Simulation summary

[r²SCAN] Ba₃CoC₄ [C2/m]: elastic constant (C44) = 21.1 GPa, elastic constant (C55) = 28.7 GPa, elastic constant (C66) = 9.9 GPa, elastic constant (C15) = -20.2 GPa, elastic constant (C25) = 13.3 GPa, elastic constant (C35) = 12.3 GPa
[r2SCAN+rVV10 with HSE06 band edges] ordered CdTe₀.₇₅Se₀.₂₅ [Pmm2], neodymium-for-cadmium substitution (Nd_{Cd}), site 1b at 0 0.5 0.04, in the growth that favours it most: formation energy with Fermi level at valence band top (charge +1) = 0.38 eV, formation energy with Fermi level at valence band top (charge 0) = 1.76 eV
[r²SCAN] YSc2S3 [P-3m1], -1% uniaxial strain along [11-20]: density of states within about 0.2 eV of the Fermi level = 0.480 states/eV per atom, energy relative to the unstrained cell = 0.673 meV/atom, uniaxial stress, positive in tension = -1.087 GPa
[r2SCAN+D3(BJ)] C₁₈H₁₂N₂S₂ [C2]: calculated band gap = 3.1 eV
[r²SCAN] Nb₂Ir₂InBi [I-42d]: energy above hull = 21 meV/atom, cohesive energy = 5.70 eV/atom, density = 12.09 g/cm³, formation energy with spin-orbit coupling = -0.372 eV/atom
[GGA-PBEsol] Zr₃PtNi₂Zn₃ [P-62m] (remark: without LO-TO splitting): top optical phonon = 236 cm-1
[v2-sregTM] AgAlS₂ [R-3m]: calculated band gap = 2.0 eV; vs experimental value: AgAlS2 (chalcopyrite, I-42d): band gap 3.13 eV
[r2SCAN+rVV10] C₇H₁₄Ag₂N₄S₂ [P-1]: gap slope with pressure = 64.6 meV/GPa, calculated gap slope with log volume = -0.99 eV, calculated least direct gap slope with log volume = -0.47 eV, hydrostatic bulk modulus = 15.3 GPa